First-principles data

crystal & symmetry & theory & result \\
\hline
hexagonal TiW3N4 & P-6m2 & r2SCAN-L & conventional cell volume (8 atoms) 81.02 Å³ \\
orthorhombic CsGdZnTe3 & Cmcm & r2SCAN+rVV10 & conventional cell volume 864.0 Å³; number of atoms in the cell 24 \\
orthorhombic Zr6RuPt2Si6 & Immm & PBEsol & conventional cell volume 496.9 Å³; number of formula units Z 2; volume per atom 16.56 Å³ \\
cubic Zn3As2P4 & P-43m & PBE & conventional cell volume 188.1 Å³; number of formula units Z 1 \\
Aurivillius-phase SrBi2Ta2O9 & Cmc21 & r2SCAN & conventional cell volume 775.6 Å³; number of formula units Z 4; volume per atom 13.85 Å³ \\
triclinic GaCrV2O6 & P1 & r2SCAN+U & conventional cell volume 99.70 Å³; number of formula units Z 1; volume per atom 9.970 Å³ \\
orthorhombic Cu2GeSSe2 & Cmc2_1 & PET-OMat-S (machine-learned potential) & conventional cell volume 504.9 Å³; number of atoms in the cell 24 \\
triclinic Sr8Pt2PdAu & P-1 & r2SCAN & conventional cell volume (Z = 1) 481.9 Å³ \\
trigonal ScCu2GaO4 & P-3m1 & rev-vdW-DF2 & conventional cell volume (8 atoms) 96.26 Å³ \\
rhombohedral AuTa14C7S14 & R-3 & r2SCAN & conventional cell volume (hexagonal axes, Z = 3) 1975 Å³ \\
orthorhombic ordered In0.25Al0.75P & Amm2 & r2SCAN & conventional cell volume 346.9 Å³; number of atoms in the cell 16 \\
tetragonal Sc2CuGa & P4/mmm & PET-OMAD-S (machine-learned potential) & conventional cell volume 69.84 Å³; number of atoms in the cell 4 \\
AlB2-type scandium diboride & - & MACE-MPA-0 (a learned potential that was trained on PBE), at its own relaxed structure and not DFT's & conventional cell volume (3 atoms) 30.06 Å³; volume per atom 10.02 Å³ \\
trigonal Ru5Ni2Si2Ge2 & P3m1 & r2SCAN & conventional cell volume 148.4 Å³; number of atoms in the cell 11 \\
monoclinic Sr4Cd2BiSb3 & Cm & HSE06 & conventional cell volume 688.0 Å³; number of formula units Z 2 \\
KTlPu2Br8 & P2/m & r2SCAN+rVV10 & conventional cell volume 448.4 Å³; number of formula units Z 1 \\